{"compound": "GaZn2Fe", "space_group": "I4/mmm", "method": "r2SCAN", "real permittivity ε′ at 633 nm": 14, "Im(ε) at 633 nm": 29}
{"compound": "Cd2SrGe2", "space_group": "I4/mmm", "method": "r2SCAN", "real permittivity ε′ at 633 nm": 5.0, "Im(ε) at 633 nm": 18}
{"compound": "Ga2AuAgBa", "space_group": "Imm2", "method": "r2SCAN", "real permittivity ε′ at 633 nm": -13, "Im(ε) at 633 nm": 23}
{"compound": "InAu7Ca2", "space_group": "P-4m2", "method": "r2SCAN", "real permittivity ε′ at 633 nm": -9.7, "Im(ε) at 633 nm": 10}
{"compound": "Zn4Pt2Ir", "space_group": "Cmmm", "method": "r2SCAN", "real permittivity ε′ at 633 nm": -10, "Im(ε) at 633 nm": 22}
{"compound": "InSc6P2S3", "space_group": "C2/m", "method": "r2SCAN", "real permittivity ε′ at 633 nm": 0.32, "Im(ε) at 633 nm": 12}
{"compound": "InAuY", "space_group": "P-62m", "method": "r2SCAN", "real permittivity ε′ at 633 nm": 2.8, "Im(ε) at 633 nm": 21}
{"compound": "Bi3Zr2Hf", "space_group": "Cmcm", "method": "r2SCAN+rVV10", "real permittivity ε′ at 633 nm": 7.5, "Im(ε) at 633 nm": 22}
{"compound": "GaNb2C", "space_group": "R-3m", "method": "r2SCAN", "real permittivity ε′ at 633 nm": 2.9, "Im(ε) at 633 nm": 19}
{"compound": "Mn2WTi3", "space_group": "P4/mmm", "method": "r2SCAN", "real permittivity ε′ at 633 nm": 0.52, "Im(ε) at 633 nm": 17}
{"compound": "ordered RhGe0.5Si0.5", "space_group": "P21/m", "method": "r2SCAN", "real permittivity ε′ at 633 nm": 18, "Im(ε) at 633 nm": 15}
{"compound": "BaCuZn4", "space_group": "C2/m", "method": "r2SCAN", "real permittivity ε′ at 633 nm": -6.6, "Im(ε) at 633 nm": 26}
{"compound": "InIr2Y3", "space_group": "P4/mmm", "method": "r2SCAN", "real permittivity ε′ at 633 nm": -3.1, "Im(ε) at 633 nm": 14}
{"compound": "IrNiZrSc", "space_group": "F-43m", "method": "r2SCAN", "real permittivity ε′ at 633 nm": -1.2, "Im(ε) at 633 nm": 11}
{"compound": "Au3Ca4Si", "space_group": "Pmm2", "method": "r2SCAN", "real permittivity ε′ at 633 nm": -2.0, "Im(ε) at 633 nm": 12}
{"compound": "Rh5NbMg4", "space_group": "P4/mmm", "method": "r2SCAN", "real permittivity ε′ at 633 nm": -1.8, "Im(ε) at 633 nm": 17}
{"compound": "Al2ZnBa2", "space_group": "Immm", "method": "r2SCAN", "real permittivity ε′ at 633 nm": 1.5, "Im(ε) at 633 nm": 13}
{"compound": "Pt6SrB2", "space_group": "P6/mmm", "method": "r2SCAN", "real permittivity ε′ at 633 nm": -0.50, "Im(ε) at 633 nm": 15}
{"compound": "Al4AgLa5", "space_group": "P4/mmm", "method": "r2SCAN", "real permittivity ε′ at 633 nm": -6.7, "Im(ε) at 633 nm": 23}
{"compound": "GaZn3Cu4Sr2", "space_group": "P-4m2", "method": "r2SCAN", "real permittivity ε′ at 633 nm": -17, "Im(ε) at 633 nm": 14}
{"compound": "In5Ag2Ba", "space_group": "Immm", "method": "r2SCAN", "real permittivity ε′ at 633 nm": -18, "Im(ε) at 633 nm": 24}
{"compound": "GaAuV4N2", "space_group": "P-6m2", "method": "r2SCAN", "real permittivity ε′ at 633 nm": 3.5, "Im(ε) at 633 nm": 27}
{"compound": "AlZn", "space_group": "Cm", "method": "r2SCAN", "real permittivity ε′ at 633 nm": -20, "Im(ε) at 633 nm": 30}
{"compound": "AuPd9Sb2", "space_group": "P4/mmm", "method": "r2SCAN", "real permittivity ε′ at 633 nm": -8.2, "Im(ε) at 633 nm": 26}